First-principles data

inverse perovskite Er₃InN / DFT (r2SCAN) / energy above hull 0.0 meV/atom / states at Fermi level 0.36 per eV per atom / unenhanced Sommerfeld coefficient 4.30 mJ/(mol K²) / density 9.89 g/cm³
Na₂MgSn (space group P6₃/mmc, #194) / DFT (r2SCAN) / vibrational entropy (50 K) 18.8 J/(mol K) / vibrational entropy (100 K) 57.2 J/(mol K) / vibrational entropy (200 K) 114.8 J/(mol K) / vibrational entropy (298 K) 152.0 J/(mol K) / vibrational entropy (600 K) 220.0 J/(mol K) / vibrational entropy (1000 K) 270.8 J/(mol K)